First-principles data

compound & space group & case & theory & remark & result \\
\hline
silver indium aluminum selenide Ag2InAlSe4 & I-4, No. 82 & N_Se defect & r2SCAN+rVV10 with HSE06 band edges & - & transition level above valence band (0/-1) 0.46 eV; transition level below conduction band (0/-1) 1.15 eV \\
Ga3P2As & P3m1, No. 156 & As_Ga× defect (site 4 of 6), 48-atom cell, from the pure elements & AM05 & doubtful: it includes the strain energy of another functional's geometry & formation energy 2.11 eV \\
BaTaNO2 & P4mm, No. 99 & - & PBEsol & - & lowest optical phonon at the zone centre (negative if imaginary) 127.1 cm⁻¹ \\
boron phosphide (110)/ScNiBi(110) stack & - & - & r2SCAN+rVV10 & - & work of separation 2.06 J/m²; shortest distance across 2.16 Å; interface dipole 1.48 eV \\
intermetallic Mg3Ir2RhIn3 & P-62m, No. 189 & - & SevenNet-l3i5 (machine-learned potential) & without LO-TO splitting & highest zone-center phonon 289 cm⁻¹ \\
AgCu2TaS4 & P-42m & - & r2SCAN & - & largest shear thickness coupling k2 0.6 %; largest clamped film e31f 0.11 C/m²; largest harvesting figure 0.26 GPa \\
ordered Zr0.25Ti0.75N & Cmmm, No. 65 & - & r2SCAN & - & elastic constant (C44) 158 GPa; elastic constant (C55) 225 GPa; elastic constant (C66) 154 GPa \\
Ag2SiSe3 & Cmc21, No. 36 & mobile electrons & HSE06 + spin-orbit coupling & - & Seebeck coefficient at 900 K (doping 1e+18 per cm³) -419 μV/K; Seebeck coefficient at 900 K (doping 1e+19 per cm³) -229 μV/K; Seebeck coefficient at 900 K (doping 1e+20 per cm³) -89 μV/K \\
gold hafnium nitride AuHf3N2 & P63/mmc, No. 194 & - & r2SCAN & - & field gradient Vzz (N) -0.40 ×10²¹ V/m²; field gradient's asymmetry (N) 0.00; quadrupole coupling size (N) 0.197 MHz; highest NQR line (N) 0.148 MHz \\
intermetallic HfZr2Mn3 & P-3m1, No. 164 & spins ferromagnetic & r2SCAN & - & volume 18.4 Å³ per atom \\
(001) AgIn3As2Te2 surface & P-4m2, No. 115 & - & r2SCAN & - & surface ionization energy 5.51 eV \\
intermetallic FeRhPd6 & P4/mmm, No. 123 & - & r2SCAN & - & formation energy -0.04 eV per atom \\